Within r²SCAN+rVV10, P-6m2 MoP(10-11) on Im-3m W(110), fit 4 is found to have a work of interfacial separation of 4.93 J m⁻², a shortest film–substrate distance of 2.48 Å and a work function of MoP minus that of W of -0.788 eV.

Within rev-vdW-DF2, GaPtNiLa [R3m] (remark: doubtful: it includes the strain energy of another functional's geometry) is found to have an enthalpy of formation of -0.8 eV atom⁻¹.

pyrite-type RhSe$_{2}$ was studied in r2SCAN, where its wavelength of the reflectance dip equals 700 nm and its R at the reflectance dip equals 28 %.

Within PET-MAD-S 1.6+D3(BJ) (machine-learned potential), ordered CaS$_{0.25}$Se$_{0.75}$ [Pmmm] is found to have an orientation-averaged phonon thermal conductivity at 300 K of 10.48 W/(m·K) and a directionally averaged lattice thermal conductivity at 300 K without isotope scattering of 10.97 W/(m·K).

Ag4AuO4 [I4/m] was studied in r2SCAN, where its C11 equals 93.2 GPa, its C12 equals 77.9 GPa, its C13 equals 92.5 GPa, its C33 equals 253 GPa, its C44 equals 10.0 GPa and its C66 equals 14.9 GPa.

Within r²SCAN+rVV10, a Cd(0001)/SnO2-terminated BaSnO$_{3}$(001) stack is found to have a metal–substrate distance of 2.45 Å.

A neutral vanadium-on-W antisite defect (site 1 of 2) in VMoW$_{2}$Te$_{8}$ [P3m1] (36-atom cell) was studied in r²SCAN0 (remark: doubtful: the moment doesn't fit the electron count, so bands are partly filled on this k-mesh), where its total spin magnetic moment of the cell equals 3.5 μB and its maximum site-projected spin moment equals 1.727 μB.

VAlO$_{4}$(01-12) [P3$_{1}$21] was studied in r2SCAN, where its surface energy σ equals 0.8 J m⁻².